Simulation summary

## Al₃InP₄ (space group No. 215)
PBEsol results
cell volume: 172.2 Å³
number of formula units Z: 1

## V₃Mn₂Pd (space group No. 123)
HISS results
cell volume (Z = 1): 73.53 Å³

## SiGe (space group No. 11)
CHGNet 0.3.0 (machine-learned potential) results
cell volume (8 atoms): 176.4 Å³

## CoNi₃Si₈ (space group No. 47)
PET-OMat-S (machine-learned potential) results
cell volume (Z = 1): 157.2 Å³

## Mg₂HfAs (space group No. 164)
r²SCAN+rVV10 results
cell volume: 183.8 Å³
number of formula units Z: 2
volume per atom: 22.97 Å³

## vacancy-ordered double perovskite Rb₂TeBr₆
PBEsol+D3(BJ) results
cell volume: 1108 Å³
number of atoms in the cell: 36
volume per atom: 30.78 Å³

## NpNiAsN (space group No. 129)
r2SCAN results
cell volume (Z = 2): 124.1 Å³

## TiO₂(B)
SevenNet-l3i5 (machine-learned potential) results
cell volume (24 atoms): 293.5 Å³